Compound & Symmetry & Functional & Result \\
\hline
In2TiF8 & C2/m & r2SCAN+U+rVV10 & formation energy relative to the convex hull 131 meV/atom; ρ_calc 4.26 g/cm3 \\
Y4CuSe2S & P2/m & DFT-r2SCAN & shear modulus 39.9 GPa; Young's modulus (Y) 102 GPa; lateral contraction ratio ν 0.28; ρ_calc 5.45 g/cm3; hydrostatic bulk modulus 76.8 GPa; universal anisotropy factor A_U 1.0 \\